Calculated properties

r2SCAN predicts that Ta3TiO8 (#121) has a formation energy of -2.83 eV per atom.
r2SCAN predicts that Pb3Sn2Se5 (#139) (+0.5% isotropic strain within the (001) plane) has a volume of 28.9 Å³ per atom.
r2SCAN predicts that Y2SbS (#62) has a bulk modulus of 75 GPa.
r2SCAN gives La2Ti2SiO9 (#12) a hole mass (along b) of 1.8 m_e, a hole mass (at 2° from a) of 7.2 m_e and a hole mass (at 2° from the normal to the ab plane) of 46 m_e.
r2SCAN gives InGa3Sn2 (Cmcm) a field gradient Vzz (In) of 4.61 ×10²¹ V/m², a field gradient's asymmetry (In) of 0.18, a quadrupole coupling size (In) of 86.1 MHz, a highest NQR line (In) of 14.3 MHz, a field gradient Vzz (Sn) of 3.25 ×10²¹ V/m² and a field gradient's asymmetry (Sn) of 0.32.
PBEsol predicts that chalcopyrite MgSnSb2 has a hole mass (harmonic mean over directions) of 0.089 m_e.
r2SCAN+rVV10 predicts that Cs2SnAs2Se9 (#4) has an energy above hull of 0.0 meV/atom, a cohesive energy of 3.08 eV/atom, a density of 4.77 g/cm³ and a formation energy with spin-orbit coupling of -0.543 eV/atom. In experiments on Cs2SnAs2Se9 (monoclinic), the density is 4.761 g/cm³ (calculated from X-ray cell).
r2SCAN predicts that YPd7Si2 (#139) has a resistivity times mean free path along worst axis of 21.5 ×10⁻¹⁶ Ω m².
r2SCAN gives Ti5SnIn2O2 (#139) a density of 6.420 g/cm³, a mean distance to the nearest neighbour of 2.284 Å, a lattice constant a of 5.802 Å, a lattice constant c of 9.522 Å, a mean distance from Ti to its 2 nearest neighbours of 2.067 Å and a mean distance from Sn to its 2 nearest neighbours of 2.819 Å.
r2SCAN+rVV10 gives Ba4BiS2 (#63) a mean Bader basin volume (Ba) of 32.3 Å³, a mean Bader basin volume (Bi) of 62.6 Å³ and a mean Bader basin volume (S) of 38.1 Å³.
r2SCAN with HSE06 band edges gives H(i) in AlSiP3 (#62) (at the allowed chemical potentials that minimize its formation energy) a formation energy with Fermi level in mid gap of 1.40 eV.
r2SCAN+rVV10 predicts that a neutral Te vacancy (site 3 of 4) in W2TiMoTe8 (P1) (24-atom cell) has a mean outward shift of the defect site's first shell of neighbours of -0.323 Å and a largest shift of a host atom of 0.400 Å.
r2SCAN with spin–orbit coupling gives CdInPSe (#160) (remark: The undoped crystal's own electrons and holes change the coefficient by 10 μV/K or more up to 10¹⁸ per cm³ at 900 K, and the second set's often at heavier doping and lower temperature too. Those values hang on the gap, and on giving electrons and holes the same relaxation time. r2SCAN usually makes a gap too narrow. HSE06 gives these bands a gap of 1.29 eV) a undoped Seebeck coefficient (600 K) of -587 μV/K and a undoped Seebeck coefficient (900 K) of -373 μV/K.
r2SCAN gives CuZnPdO4 (#74) an energy above hull of 1 meV/atom, a cohesive energy of 3.89 eV/atom and a density of 6.52 g/cm³.
HSE06 predicts that CoGeAs (#14) has a sizes of the largest moments within atomic spheres (Co) of 0.77 μB.
HSE06 predicts that the Si(Al)–Hf(Al) center in theta-Al2O3 has a binding energy (positive if they attract) (Hf_Al(+1) + Si_Al(+1) → Hf_Al–Si_Al(+2)) of -0.42 eV, a binding energy (positive if they attract) (Hf_Al(-1) + Si_Al(+1) → Hf_Al–Si_Al(0)) of 1.32 eV, a binding energy (positive if they attract) (Hf_Al(-1) + Si_Al(0) → Hf_Al–Si_Al(-1)) of 1.49 eV and a binding energy (positive if they attract) (Hf_Al(-1) + Si_Al(-1) → Hf_Al–Si_Al(-2)) of 1.33 eV.